DFT results

| Compound | Space group | Case | Theory | Remark | Result |
|---|---|---|---|---|---|
| C10H4I2 | P21/c | - | r²SCAN+rVV10 | - | splitting of the top two valence bands 0.00 eV |
| MgTe4Zn3 | I-42m | - | r²SCAN+rVV10 | - | Vzz at the Mg nucleus 0.013 ×10²¹ V/m²; quadrupole asymmetry parameter for magnesium 0.00; absolute value of the nuclear quadrupole coupling constant of magnesium 0.064 MHz; highest ν_NQR(Mg) 0.019 MHz; Vzz at the Te nucleus -12.4 ×10²¹ V/m²; quadrupole asymmetry parameter for tellurium 0.14 |
| Ca2Ni4SnSb3 | P-4m2 | - | r2SCAN meta-GGA | - | density of states at the Fermi level with spin-orbit coupling 0.51 per eV per atom |
| CGaV2 | R3m | - | LAK | - | calculated energy band gap 0.00 eV |
| Cu2Ta3 | I4/mmm | lattice fixed to that of V3Cu2 | DFT (PBEsol) | without LO-TO splitting | maximum zone-center phonon frequency (no LO-TO splitting) 298 cm-1 |
| Rh(001) on Sn-ended CaSnO3(010) (orthorhombic perovskite structure) | - | - | r²SCAN+rVV10 with HSE06 band edges | - | n-SBH 1.73 eV |
| Cu4Mg3Sc | P4/mmm | - | r2SCAN meta-GGA | - | formation enthalpy -0.11 eV per atom |
| AgLuPd2 | P4/mmm | - | AM05 | - | density of states N(E) averaged over approximately EF ± 0.2 eV 0.441 states/eV per atom; average Fermi velocity 2.804 10⁵ m/s |
| CdInNiPd | F-43m | - | SevenNet-l3i5 (machine-learned potential) | - | minimum optical phonon frequency ω_min at the Γ point (imaginary modes negative) 103.6 cm-1 |
| Ag5Cu3F12 | P-62m | - | r²SCAN+U | - | bare plasma frequency ωpl 0.39 eV; vF,rms 0.55 ×10⁵ m/s; ρλ 192 ×10⁻¹⁶ Ω m²; minimum plasma energy ħω_p 0.24 eV; Drude plasma energy (maximum over directions) 0.58 eV; ρ0λ along the best axis 92.3 ×10⁻¹⁶ Ω m² |
| OSrTeZn | Cmc21 | - | r2SCAN meta-GGA | - | formation enthalpy -1.79 eV per atom |
| BeCdTe2 | Cm | temp. 600 K | r²SCAN+rVV10 | - | phonon frequency below which 50% of the heat is carried 29 cm-1; phonon frequency below which 90% of the heat is carried 88 cm-1 |
| Sb3Te | R-3m | - | r²SCAN+rVV10 | - | mean atoms-in-molecules (AIM) basin volume for Sb 28.9 Å³; mean atoms-in-molecules (AIM) basin volume for Te 32.7 Å³ |
| DyPaS4 | P2/m | - | r²SCAN+rVV10 | - | me*[010] 3.0 m0; conduction-band effective mass at 8° from the c axis 4.2 m0; effective mass of conduction electrons along a direction inclined 8° to the reciprocal lattice vector a* 9.6 m0 |
| C3H9NOSi | P21/c | - | r²SCAN+rVV10 | - | number of electrons in occupied 2p states per C atom 2.9; barycentre of the filled part of the C 2p band referenced to the valence band edge Ev -4.32 eV; number of electrons in occupied 2p states per O atom 4.6; barycentre of the filled part of the O 2p band referenced to the valence band edge Ev -3.67 eV |
| Ag5Se5Sn | C2/m | - | r2SCAN meta-GGA | - | bulk resistivity times mean free path along the axis where the product is largest 48.0 ×10⁻¹⁶ Ω m² |